Simulation summary

Ag3CTi2 (P-3m1, trigonal) / r2SCAN / E_hull (compound itself excluded from the hull): 23 meV per atom / DOS at the Fermi level: 0.50 per eV per atom
Fr3SbTe3 (R3m, rhombohedral) / r²SCAN+D4 / E_hull (compound itself excluded from the hull): 19 meV per atom